{"formula": "Sr2SnS3", "sg": "C2/c", "xc": "r2SCAN+rVV10", "electron mass (along b) [m_e]": 0.16, "electron mass (at 7° from [10−1]) [m_e]": 1.0, "electron mass (at 20° from [101]) [m_e]": 2.0}
{"formula": "Ni3 Rh1 Se8", "sg": "P-3m1, #164", "case": "isolated sheet, number of layers: 2", "xc": "r2SCAN+rVV10", "cleavage energy [J/m2]": 0.60}
{"formula": "Ir2 Rh1 Sn2 Y3 Zn1", "sg": "Amm2, #38", "xc": "r2SCAN", "electrons per atom (filled shells, Y 4d)": 2.1, "band centre from the Fermi level (filled shells, Y 4d) [eV]": -2.63, "electrons per atom (filled shells, Rh 4d)": 8.5, "band centre from the Fermi level (filled shells, Rh 4d) [eV]": -2.45, "electrons per atom (filled shells, Ir 5d)": 8.2, "band centre from the Fermi level (filled shells, Ir 5d) [eV]": -2.43}
{"formula": "V12RuSi3", "sg": "Pmmm", "case": "99Ru Mössbauer spectrum", "xc": "r2SCAN", "isomer shift against Ru metal (Ru) [mm/s]": 0.44, "quadrupole coupling (Ru) [mm/s]": 0.17, "field gradient Vzz (Ru) [×10²¹ V/m²]": 2.20, "field gradient's asymmetry (Ru)": 0.34}
{"formula": "Li60 O60 Ta11 V1", "sg": "C2/m, #12", "xc": "r2SCAN", "formation energy [eV/atom]": -2.51}
{"formula": "H3 Tm1", "sg": "P-3c1, #165", "xc": "r2SCAN", "bulk over shear modulus": 1.40, "longitudinal sound speed [km/s]": 4.67, "transverse sound speed [km/s]": 2.82, "mean sound speed [km/s]": 3.12, "Debye temperature [K]": 449, "minimum lattice thermal conductivity [W/(m K)]": 1.3}
{"formula": "Fe1 Ga1 Pt3", "sg": "C2/c, #15", "case": "(010)-oriented surface, thickness t = 7.2 Å", "xc": "PBEsol+DMFT", "largest lasting moment of a d shell in the paramagnet [μB]": 2.878, "largest instantaneous moment of a d shell [μB]": 3.011}
{"formula": "La5 Se8 Tl1", "sg": "I-4, #82", "xc": "r2SCAN+rVV10", "formation energy [eV/atom]": -2.16}
{"formula": "Ga1 K5 O4", "sg": "Pmmn, #59", "xc": "r2SCAN", "electron mass (along a) [m_e]": 0.43, "electron mass (along b) [m_e]": 0.46, "electron mass (along c) [m_e]": 0.50}
{"formula": "Ag3 Y5", "sg": "P4/mmm, #123", "xc": "r2SCAN", "formation energy [eV/atom]": -0.23}
{"formula": "Ba1 Cu2 Mg1", "sg": "P63/mmc, #194", "xc": "r2SCAN", "quadrupole coupling size (Mg) [MHz]": 13.7, "highest NQR line (Mg) [MHz]": 4.12, "field gradient Vzz (Cu) [×10²¹ V/m²]": 5.62, "field gradient's asymmetry (Cu)": 0.00, "quadrupole coupling size (Cu) [MHz]": 29.9, "highest NQR line (Cu) [MHz]": 15.0}
{"formula": "Ge1 I8 Li6", "sg": "Fm-3m, #225", "xc": "r2SCAN+rVV10 shifted to the HSE06 gap", "onset of direct absorption at 10 per μm [eV]": 3.72, "direct absorption at 589 nm [per μm]": 0.00, "efficiency of an ideal solar cell 0.5 μm thick by direct absorption [%]": 0.7}
{"formula": "Cu3 Ni1", "sg": "P4/mmm, #123", "xc": "PBEsol+U", "density of states within about 0.4 eV of the Fermi level [states/eV per atom]": 0.402}
{"formula": "Br2 Cl4 Ir1 Tl2", "sg": "C2/m, #12", "xc": "r2SCAN+rVV10", "states at the Fermi level per eV per atom of its element (Tl 6s)": 0.12, "states at the Fermi level per eV per atom of its element (Tl 6p)": 0.055, "states at the Fermi level per eV per atom of its element (Ir 5d)": 2.70, "states at the Fermi level per eV per atom of its element (Br 4p)": 0.43, "states at the Fermi level per eV per atom of its element (Cl 3p)": 0.36}
{"formula": "Al2 Ba1 Mg10", "sg": "Fmmm, #69", "xc": "r2SCAN", "nearest neighbours (Mg–Al) [Å]": 2.92, "nearest neighbours (Mg–Mg) [Å]": 2.92, "nearest neighbours (Ba–Mg) [Å]": 3.65}
{"formula": "C19H18O2", "sg": "Cc, #9", "xc": "r2SCAN+rVV10", "nearest neighbours (H–O) [Å]": 0.99, "nearest neighbours (C–H) [Å]": 1.08, "nearest neighbours (C–C) [Å]": 1.37}
{"formula": "K2ScCrS4", "sg": "P2/m", "xc": "r2SCAN", "band centre from the valence band top (filled shells, S 3p) [eV]": -2.08}
{"formula": "Ge1 Si1", "sg": "P-6m2, #187", "case": "at 6 gigapascals", "xc": "PBEsol on HSE06 bands with spin–orbit coupling", "electron mobility at 300 K (mean over directions) [cm²/(V s)]": 405.4, "electron mobility at 300 K (in the basal plane) [cm²/(V s)]": 548.0, "electron mobility at 300 K (along c) [cm²/(V s)]": 120.3, "hole mobility at 300 K (along c) [cm²/(V s)]": 2814}
{"formula": "Bi2 Ca4 O1", "sg": "I4/mmm, #139", "case": "strained +6.75% in shear between [001] and [110]", "xc": "HSE06", "calculated band gap [eV]": 1.27}
{"formula": "Ga1 La1", "sg": "P212121, #19", "xc": "r2SCAN", "resistivity times mean free path along worst axis [×10⁻¹⁶ Ω m²]": 79.3}
{"formula": "Br1 C7 F4 N1", "sg": "Pna21, #33", "xc": "HSE06+D3", "electron effective mass [m_e]": 3.25}
{"formula": "C16H38Br2N2O2", "sg": "P-1, #2", "xc": "r2SCAN+rVV10", "mean Bader basin volume (C) [Å³]": 8.5, "mean Bader basin volume (H) [Å³]": 5.8, "mean Bader basin volume (O) [Å³]": 20.3, "mean Bader basin volume (N) [Å³]": 7.2, "mean Bader basin volume (Br) [Å³]": 38.6}
{"formula": "Co5 Mo2 Ni4 W1", "sg": "Pmm2, #25", "case": "at 2 gigapascals", "xc": "r2SCAN", "lattice constant a [Å]": 3.529, "lattice constant b [Å]": 3.636, "lattice constant c [Å]": 10.61, "density [g/cm³]": 11.04, "mean distance to the nearest neighbour [Å]": 2.482, "shortest distance from Ni to its first shell of neighbours [Å]": 2.482}
{"formula": "Co2 La1 Si2 Zr1", "sg": "P-3m1, #164", "case": "biaxially strained by -1% in the (0001) plane", "xc": "LDA", "calculated band gap [eV]": 0.00}
{"formula": "LiScP2S6", "sg": "P-31c", "xc": "HSE06", "calculated layer band gap [eV]": 3.29}
{"formula": "Al1 Au4 Ba2 Ga1 Ge2", "sg": "C222, #21", "xc": "rev-vdW-DF2", "volume [Å³/atom]": 23.6}
{"formula": "Ba1 F6 Ti1", "sg": "R-3m, #166", "case": "O_F center, in the growth environment that most promotes this defect", "xc": "r2SCAN with HSE06 band edges", "formation energy with Fermi level in mid gap [eV]": 2.07}
{"formula": "O1 Sc1 Ti1", "sg": "P4/nmm, #129", "xc": "r2SCAN", "permittivity at 633 nm (ε1)": -3.6, "permittivity at 633 nm (ε2)": 9.6}
{"formula": "Bi1 Cu1 O2", "sg": "P21/m, #11", "xc": "MACE-MPA-0+D3(BJ) (machine-learned potential)", "formation energy [eV/atom]": -1.04}
{"formula": "Co1 La2 O6 Zn1", "sg": "R-3, #148", "xc": "r2SCAN+U", "formation energy [eV/atom]": -2.59}
{"formula": "Cl1 Nd1 Os1", "sg": "P-3m1, #164", "case": "(0001)-oriented surface", "xc": "r2SCAN+rVV10", "surface energy [J/m2]": 0.11}
{"formula": "Hf2 Rh3 Y2", "sg": "R-3m, #166", "xc": "HSE06", "density of states within about 0.2 eV of the Fermi level [states/eV per atom]": 0.286}